First-principles data

* Zn₂InTaN₄ (Pmn2₁, No. 31), p-type transport: HSE06 with spin–orbit coupling highest power factor over relaxation time (300 K) 7.8 ×10¹⁰ W/(m K² s), highest power factor over relaxation time (600 K) 16 ×10¹⁰ W/(m K² s), highest power factor over relaxation time (900 K) 23 ×10¹⁰ W/(m K² s)
* HgP2 (R3m), electrons: r2SCAN with spin–orbit coupling (remark: The undoped crystal's own electrons and holes change the coefficient by 10 μV/K or more up to 10¹⁸ per cm³ at 600 K and up to 10¹⁹ at 900 K, and the second set's often at heavier doping and lower temperature too. Those values hang on the gap, and on giving electrons and holes the same relaxation time. r2SCAN usually makes a gap too narrow. HSE06 gives these bands a gap of 0.66 eV) highest power factor over relaxation time (300 K) 26 ×10¹⁰ W/(m K² s), highest power factor over relaxation time (600 K) 75 ×10¹⁰ W/(m K² s), highest power factor over relaxation time (900 K) 130 ×10¹⁰ W/(m K² s)
* delafossite silver aluminate (R3̄m, No. 166), conduction electrons: HSE06 with spin–orbit coupling highest power factor over relaxation time (300 K) 4.2 ×10¹⁰ W/(m K² s), highest power factor over relaxation time (600 K) 12 ×10¹⁰ W/(m K² s), highest power factor over relaxation time (900 K) 22 ×10¹⁰ W/(m K² s)
* SrAl₂Ge₂ (P3̄m1, No. 164), p-type transport: r2SCAN with spin–orbit coupling (remark: The undoped crystal's own electrons and holes change the coefficient by 10 μV/K or more up to 10²⁰ per cm³ at 300 K, up to 10²⁰ at 600 K and up to 10²⁰ at 900 K, and the second set's often at heavier doping and lower temperature too. Those values, of which some even have their sign reversed, hang on the overlap, and on giving electrons and holes the same relaxation time. r2SCAN can close a real gap. HSE06 gives these bands no gap) highest power factor over relaxation time (300 K) 4.2 ×10¹⁰ W/(m K² s), highest power factor over relaxation time (600 K) 15 ×10¹⁰ W/(m K² s), highest power factor over relaxation time (900 K) 28 ×10¹⁰ W/(m K² s)
* Ca₂BiGaO₆ (P2₁/c, No. 14), p-type transport: r2SCAN with spin–orbit coupling highest power factor over relaxation time (300 K) 13 ×10¹⁰ W/(m K² s), highest power factor over relaxation time (600 K) 19 ×10¹⁰ W/(m K² s), highest power factor over relaxation time (900 K) 20 ×10¹⁰ W/(m K² s)
* CaGaSbO5 (C2/c), electrons: r2SCAN with spin–orbit coupling highest power factor over relaxation time (300 K) 2.5 ×10¹⁰ W/(m K² s), highest power factor over relaxation time (600 K) 6.8 ×10¹⁰ W/(m K² s), highest power factor over relaxation time (900 K) 12 ×10¹⁰ W/(m K² s)
* sillimanite (Al₂SiO₅), p-type transport: r2SCAN with spin–orbit coupling highest power factor over relaxation time (300 K) 15 ×10¹⁰ W/(m K² s), highest power factor over relaxation time (600 K) 23 ×10¹⁰ W/(m K² s), highest power factor over relaxation time (900 K) 24 ×10¹⁰ W/(m K² s)
* KNa2BN2 (I4/mmm), holes: r2SCAN with spin–orbit coupling highest power factor over relaxation time (300 K) 30 ×10¹⁰ W/(m K² s), highest power factor over relaxation time (600 K) 46 ×10¹⁰ W/(m K² s), highest power factor over relaxation time (900 K) 51 ×10¹⁰ W/(m K² s)
* ordered CdTe₀.₂₅Se₀.₂₅S₀.₅ (I4̄2m, No. 121), p-type transport: HSE06 with spin–orbit coupling highest power factor over relaxation time (300 K) 7.0 ×10¹⁰ W/(m K² s), highest power factor over relaxation time (600 K) 26 ×10¹⁰ W/(m K² s), highest power factor over relaxation time (900 K) 47 ×10¹⁰ W/(m K² s)
* K(HF)(H₂PO₄) (P2₁/c, No. 14), p-type transport: r2SCAN with spin–orbit coupling (remark: The holes are so heavy that they may hop rather than move in bands, which the calculation assumes) highest power factor over relaxation time (900 K) 6.2 ×10¹⁰ W/(m K² s)
* orthorhombic calcium chloride (Pnnm, No. 58), conduction electrons: HSE06 with spin–orbit coupling highest power factor over relaxation time (300 K) 8.8 ×10¹⁰ W/(m K² s), highest power factor over relaxation time (600 K) 31 ×10¹⁰ W/(m K² s), highest power factor over relaxation time (900 K) 55 ×10¹⁰ W/(m K² s)
* ordered Mg₀.₂₅Cd₀.₇₅Te (P4̄3m, No. 215), conduction electrons: r2SCAN with spin–orbit coupling highest power factor over relaxation time (with a coefficient of at least 100 microvolt per K, 900 K) 6.9 ×10¹⁰ W/(m K² s)
* chalcopyrite magnesium germanium phosphide, conduction electrons: r2SCAN with spin–orbit coupling highest power factor over relaxation time (300 K) 12 ×10¹⁰ W/(m K² s), highest power factor over relaxation time (600 K) 37 ×10¹⁰ W/(m K² s), highest power factor over relaxation time (900 K) 71 ×10¹⁰ W/(m K² s)
* bismuth selenide (C2/m, No. 12), p-type transport: r2SCAN with spin–orbit coupling (remark: The undoped crystal's own electrons and holes change the coefficient by 10 μV/K or more up to 10¹⁹ per cm³ at 600 K and up to 10²⁰ at 900 K, and the second set's often at heavier doping and lower temperature too. Those values, of which some even have their sign reversed, hang on the gap, and on giving electrons and holes the same relaxation time. r2SCAN usually makes a gap too narrow. HSE06 gives these bands a gap of 0.57 eV) highest power factor over relaxation time (300 K) 14 ×10¹⁰ W/(m K² s), highest power factor over relaxation time (600 K) 34 ×10¹⁰ W/(m K² s), highest power factor over relaxation time (900 K) 48 ×10¹⁰ W/(m K² s)
* silver indium telluride (Pna2₁, No. 33), p-type transport: HSE06 with spin–orbit coupling highest power factor over relaxation time (300 K) 4.6 ×10¹⁰ W/(m K² s), highest power factor over relaxation time (600 K) 13 ×10¹⁰ W/(m K² s), highest power factor over relaxation time (900 K) 22 ×10¹⁰ W/(m K² s)
* SrYAuSe₃ (P2₁/m, No. 11), conduction electrons: HSE06 with spin–orbit coupling highest power factor over relaxation time (300 K) 5.8 ×10¹⁰ W/(m K² s), highest power factor over relaxation time (600 K) 12 ×10¹⁰ W/(m K² s), highest power factor over relaxation time (900 K) 18 ×10¹⁰ W/(m K² s)
* Sn₂IF₃ (Cmcm, No. 63), conduction electrons: HSE06 with spin–orbit coupling highest power factor over relaxation time (300 K) 18 ×10¹⁰ W/(m K² s), highest power factor over relaxation time (600 K) 49 ×10¹⁰ W/(m K² s), highest power factor over relaxation time (900 K) 75 ×10¹⁰ W/(m K² s)
* BaGa₂B₂O₇ (Cmcm, No. 63), p-type transport: HSE06 with spin–orbit coupling highest power factor over relaxation time (300 K) 13 ×10¹⁰ W/(m K² s), highest power factor over relaxation time (600 K) 17 ×10¹⁰ W/(m K² s), highest power factor over relaxation time (900 K) 18 ×10¹⁰ W/(m K² s)
* CaHgO₂ (R3̄m, No. 166), p-type transport: r2SCAN with spin–orbit coupling highest power factor over relaxation time (300 K) 10 ×10¹⁰ W/(m K² s), highest power factor over relaxation time (600 K) 33 ×10¹⁰ W/(m K² s), highest power factor over relaxation time (900 K) 53 ×10¹⁰ W/(m K² s)
* NbCoSn (F-43m), holes: HSE06 with spin–orbit coupling highest power factor over relaxation time (300 K) 66 ×10¹⁰ W/(m K² s), highest power factor over relaxation time (600 K) 140 ×10¹⁰ W/(m K² s), highest power factor over relaxation time (900 K) 170 ×10¹⁰ W/(m K² s)
* stibiocolumbite (NbSbO₄), p-type transport: r2SCAN with spin–orbit coupling highest power factor over relaxation time (300 K) 13 ×10¹⁰ W/(m K² s), highest power factor over relaxation time (600 K) 25 ×10¹⁰ W/(m K² s), highest power factor over relaxation time (900 K) 31 ×10¹⁰ W/(m K² s)
* ordered Mg₀.₅Hg₀.₅Se (P3m1, No. 156), p-type transport: HSE06 with spin–orbit coupling highest power factor over relaxation time (300 K) 5.5 ×10¹⁰ W/(m K² s), highest power factor over relaxation time (600 K) 17 ×10¹⁰ W/(m K² s), highest power factor over relaxation time (900 K) 32 ×10¹⁰ W/(m K² s)
* ordered CuIn₀.₅Al₀.₅Se₂ (I4̄, No. 82), p-type transport: r2SCAN with spin–orbit coupling (remark: The undoped crystal's own electrons and holes change the coefficient by 10 μV/K or more up to 10¹⁸ per cm³ at 600 K and up to 10¹⁹ at 900 K, and the second set's often at heavier doping and lower temperature too. Those values, of which some even have their sign reversed, hang on the gap, and on giving electrons and holes the same relaxation time. r2SCAN usually makes a gap too narrow. HSE06 gives these bands a gap of 1.42 eV) highest power factor over relaxation time (300 K) 17 ×10¹⁰ W/(m K² s), highest power factor over relaxation time (600 K) 45 ×10¹⁰ W/(m K² s), highest power factor over relaxation time (900 K) 62 ×10¹⁰ W/(m K² s)
* rubidium tetrachlorogallate (Pnma, No. 62), conduction electrons: r2SCAN with spin–orbit coupling highest power factor over relaxation time (300 K) 4.1 ×10¹⁰ W/(m K² s), highest power factor over relaxation time (600 K) 12 ×10¹⁰ W/(m K² s), highest power factor over relaxation time (900 K) 20 ×10¹⁰ W/(m K² s)